First-principles data

[r2SCAN meta-GGA] Mg2PtGa8 (P4/mmm): width of hyperbolic range = 0.00 eV, mean interband ε2 from 800 to 2500 nm = 77
[r2SCAN meta-GGA] Ba2Ag3In6 (P-62m): absorption of a small sphere in water (400 to 700 nm) = 16 μm²/μm³, absorption of a small sphere in water (700 to 1350 nm) = 4.6 μm²/μm³
[r2SCAN meta-GGA] CuIn2 (C2/c): formation energy = 0.0 eV/atom
[PET-OMat-S+D3(BJ) (machine-learned potential)] Ag6Ga4Al2Se9S3 (P1): shear modulus (Hill average) = 16.38 GPa, Young's modulus (Hill average) = 43.64 GPa, highest zone-centre vibration of the computed cell = 421.3 cm⁻¹, energy of mixing from Ag3Ga2AlSe6 and Ag3Ga2AlS6 in the I-4 structure = 1.131 meV/atom, Poisson's ratio (Hill average) = 0.332, longitudinal speed of sound in a polycrystal = 3.512 km/s
[r2SCAN meta-GGA] MgRuAs (Pnma): quadrupole coupling size (Ru) = 30.1 MHz, highest NQR line (Ru) = 8.59 MHz, field gradient Vzz (As) = 9.68 ×10²¹ V/m², field gradient's asymmetry (As) = 0.54, quadrupole coupling size (As) = 72.8 MHz, highest NQR line (As) = 38.1 MHz
[r2SCAN+rVV10] CrHfTe4 (P2/m): band centre from the Fermi level (filled shells, Te 5p) = -2.44 eV
[r2SCAN+rVV10] AgPbSbS3 (P21/c): formation energy = -0.4 eV/atom
[r2SCAN meta-GGA] Ag2BiS3 (P-1), (-121) facet, terminated by 2 S (out of 3 S) over Ag4Bi2 and, on the other side, terminated by S (out of 3 S) over 3 S: mean surface energy = 0.31 J/m², mean tensile surface stress averaged over directions = 0.3 N/m